{"formula": "BaSrAu₃Pb₄As", "sg": "Pmm2", "xc": "r2SCAN", "cell volume (10 atoms) [Å³]": 286.9}
{"formula": "ReMoO6", "sg": "P4mm", "xc": "vdW-DF2", "cell volume [Å³]": 115.5, "number of atoms in the cell": 8}
{"formula": "In₃Ga₅P₂As₆", "sg": "R3m", "xc": "CAM-B3LYP", "cell volume (hexagonal axes) [Å³]": 1162, "number of formula units Z": 3}
{"formula": "SiC", "sg": "P4₂/mnm", "xc": "HSE06", "cell volume [Å³]": 85.59, "number of atoms in the cell": 8, "volume per atom [Å³]": 10.70}
{"formula": "MgZnSiO₄", "sg": "Cm", "xc": "WC", "cell volume (28 atoms) [Å³]": 311.3}
{"formula": "Ni2Zn2PAs", "sg": "P4mm", "xc": "SevenNet-l3i5 (machine-learned potential)", "cell volume (6 atoms) [Å³]": 81.73}
{"formula": "TaTi₃Si₄", "sg": "Pmmm", "xc": "r2SCAN", "cell volume [Å³]": 118.3, "number of atoms in the cell": 8}
{"formula": "Ga7AlP2As6", "sg": "R3", "xc": "PBEsol", "cell volume (hexagonal axes) [Å³]": 968.7, "number of atoms in the cell": 48}